Calculated properties

r²SCAN+rVV10 run on CsMnScSe3 (space group Cmcm, No. 63) finished: calculated least direct gap = 1.74 eV
HSE06 run on LaCe2CuN4 (space group Cmcm, No. 63) finished: calculated least direct gap = 1.84 eV, calculated band gap with spin-orbit coupling = 1.79 eV
HSE06 run on Ru2ZrGe (space group Fm-3m, No. 225) finished: calculated least direct gap = 0.71 eV
HSE06 run on C7H6N4Zn (space group C2/c) finished: calculated least direct gap = 5.21 eV, calculated band gap with spin-orbit coupling = 5.19 eV